DFT results

1. silver hafnium fluoride Ag2HfF7 (C2/c): r²SCAN + spin-orbit coupling spin magnetisation 0.10 T
2. actinium palladium ruthenium oxide AcPdRuO6 (P-31c): r2SCAN meta-GGA electron mass (in the ab plane) 12 m_e
3. intermetallic Y3Au2Al7 (R-3m): HSE06 hybrid DFT (remark: doubtful: it includes the strain energy of another functional's geometry) formation energy -0.7 eV per atom
4. ordered Ga0.5Al0.5Te (P-6m2), at a temperature of 300 K: r²SCAN+rVV10 lattice thermal conductivity 13 W/(m K), isotopically pure lattice thermal conductivity 14 W/(m K), lattice thermal conductivity in 100 nm grains 6.3 W/(m K), lattice thermal diffusivity 10 mm²/s, isochoric heat capacity 1.26 MJ/(m³ K), heat capacity weighted anharmonic linewidth percent of frequency 0.60
5. Ba2Sr2P2O (I4/mmm): HSE06 hybrid DFT lowest optical phonon at the zone centre (negative if imaginary) 54.89 cm⁻¹
6. Mn2Na3SbO6 (C2/m): r²SCAN+U and HSE06 strongest infrared line 366 cm-1, strongest infrared line's intensity 951 km/mol, total infrared intensity 5744 km/mol, highest polar longitudinal frequency 628 cm-1
7. intermetallic Ti4PtCu (P4/mmm): r2SCAN meta-GGA calculated band gap 0.0 eV
8. Ti3MgLa2Ba2O12 (R-3m): r2SCAN meta-GGA field gradient Vzz (Ba) 4.25 ×10²¹ V/m², field gradient's asymmetry (Ba) 0.00, quadrupole coupling size (Ba) 24.3 MHz, highest NQR line (Ba) 12.1 MHz, field gradient Vzz (La) -6.95 ×10²¹ V/m², field gradient's asymmetry (La) 0.00